Calculated properties

DFT (r2SCAN) predicts that ordered Ba0.5Sr0.5Si (space group Amm2, #38) has a highest phonon energy of 42 meV.
DFT (r2SCAN) gives thiospinel nickel cobalt sulfide a highest phonon energy of 51 meV.